BaAcInS4 in P21/m
functional: r²SCAN+rVV10
unit-cell volume: 395.8 Å³
number of formula units Z: 2

C6Br6 in P21/c
functional: PET-MAD-S 1.6+D3(BJ) (machine-learned potential)
unit-cell volume (24 atoms): 499.7 Å³

Ta3VSe8 in No. 166
functional: r²SCAN+rVV10
unit-cell volume (hexagonal axes, Z = 3): 814.0 Å³
volume per atom: 22.61 Å³

PbSnSe2 in No. 166
functional: r²SCAN+rVV10
unit-cell volume (hexagonal axes, Z = 3): 334.7 Å³
volume per atom: 27.89 Å³

half-Heusler LuNiSb in F-43m
functional: PET-OMat-S (machine-learned potential)
unit-cell volume (12 atoms): 244.8 Å³

Tb3CoPd2Al3 in Imm2
functional: DFT (PBE)
unit-cell volume (Z = 4): 711.7 Å³
volume per atom: 19.77 Å³

Sc2MgGe2 in No. 127
functional: DFT (r2SCAN)
unit-cell volume (Z = 2): 192.9 Å³

Rb3ClBr2 in No. 164
functional: hybrid DFT (HSE06)
unit-cell volume (Z = 1): 243.1 Å³

Mo2SBr2 in No. 63
functional: r²SCAN+rVV10
unit-cell volume: 1380 Å³
number of formula units Z: 12

HfNbN2 in No. 123
functional: DFT (PBE)
unit-cell volume (4 atoms): 45.38 Å³

Cr2SnO5 in C2/c
functional: r²SCAN+U+rVV10
unit-cell volume (32 atoms): 344.6 Å³

AuInSnTe4 in I-4
functional: hybrid DFT (HSE06)
unit-cell volume: 482.2 Å³
number of atoms in the cell: 14

PdNb2O6 in C2/m
functional: PET-OMat-S (machine-learned potential)
unit-cell volume: 235.7 Å³
number of atoms in the cell: 18
volume per atom: 13.09 Å³

ZrNb3Ti2Ge4 in Amm2
functional: DFT (PBEsol)
unit-cell volume (Z = 2): 330.0 Å³
volume per atom: 16.50 Å³

Ga3AsSb2 in No. 44
functional: DFT (PBE)
unit-cell volume (Z = 2): 334.2 Å³

SmZn5 in No. 191
functional: r²SCAN+rVV10
unit-cell volume: 100.3 Å³
number of formula units Z: 1
volume per atom: 16.71 Å³

PbMg3TeSSe2 in No. 8
functional: DFT (r2SCAN)
unit-cell volume: 465.1 Å³
number of atoms in the cell: 16

CrFe5Pd4 in No. 65
functional: DFT (PBEsol)
remark: doubtful
unit-cell volume (20 atoms): 251.4 Å³

Cs2TeCl4Br2 in No. 139
functional: mBEEF
unit-cell volume (Z = 2): 650.8 Å³

TiVNi2Si3Ge in C2/m
functional: MACE-MPA-0 (machine-learned potential)
remark: doubtful: it relaxed to a cell whose proportions differ from the given one's by over 8%
unit-cell volume: 201.3 Å³
number of atoms in the cell: 16

Ta6PdPt in No. 200
functional: SCAN
unit-cell volume: 134.3 Å³
number of formula units Z: 1

Li2SrP4O12 in C2
functional: hybrid DFT (HSE06)
unit-cell volume (Z = 2): 516.4 Å³
volume per atom: 13.59 Å³

Na5LiO2Se in P4/mmm
functional: DFT (r2SCAN)
unit-cell volume (9 atoms): 171.3 Å³
volume per atom: 19.03 Å³

chromium disilicide in No. 139
functional: DFT (r2SCAN)
unit-cell volume (6 atoms): 69.68 Å³
volume per atom: 11.61 Å³

Y3InO6 in R-3
functional: r²SCAN+rVV10
unit-cell volume (hexagonal axes): 861.6 Å³
number of atoms in the cell: 60
volume per atom: 14.36 Å³

cesium hexafluorostannate in No. 225
functional: DFT (r2SCAN)
unit-cell volume (36 atoms): 770.4 Å³

Rb3NbPo2Se2 in No. 42
functional: r²SCAN+rVV10
unit-cell volume (Z = 4): 1286 Å³

CuNi3 in No. 221
functional: EAM (force field)
unit-cell volume: 44.50 Å³
number of atoms in the cell: 4
volume per atom: 11.12 Å³

LuNbSe4 in No. 13
functional: DFT (r2SCAN)
unit-cell volume (Z = 2): 293.2 Å³

In2AsP in No. 156
functional: WC
unit-cell volume: 108.5 Å³
number of atoms in the cell: 4

hexagonal LaCl3 in P63/m
functional: DFT (PBE)
unit-cell volume (8 atoms): 219.3 Å³

ZrVN2 in No. 59
functional: DFT (LDA)
remark: doubtful
unit-cell volume: 80.66 Å³
number of atoms in the cell: 8